DFT results

r2SCAN meta-GGA predicts that Sc4AuAl3 (P4/mmm) has a states at Fermi level with spin-orbit coupling of 0.54 per eV per atom.